Computed values

With r²SCAN+rVV10, we obtain for W2MoReSe8 [Pmm2, No. 25] a conventional cell volume (Z = 1) of 248.3 Å³ and a volume per atom of 20.69 Å³.
Calculations on Ga5AlN2As4 [P3m1] with GGA-PBEsol yield a conventional cell volume (12 atoms) of 225.2 Å³ and a volume per atom of 18.77 Å³.
With r²SCAN, we obtain for Ca3Au2Zn2P4 [P-3m1, No. 164] a conventional cell volume of 222.3 Å³, a number of atoms in the cell of 11 and a volume per atom of 20.21 Å³.
With r²SCAN, we obtain for melilite-type distrontium magnesium disilicate a conventional cell volume of 331.4 Å³ and a number of atoms in the cell of 24.
Calculations on TiSiO4 (titanium orthosilicate) [P2, No. 3] with LDA yield a conventional cell volume (Z = 3) of 253.5 Å³.
With r²SCAN+rVV10, we obtain for LaTi2Ge2 [I4/mmm, No. 139] a conventional cell volume of 206.7 Å³ and a number of formula units Z of 2.
Calculations on NaCrSi2O6 pyroxene with r²SCAN+U, at 300 K with vibrations yield a conventional cell volume of 425.2 Å³, a number of formula units Z of 4 and a volume per atom of 10.63 Å³.
Calculations on Sc3RuIn [Fmmm, No. 69] with r²SCAN yield a conventional cell volume (Z = 8) of 851.6 Å³ and a volume per atom of 21.29 Å³.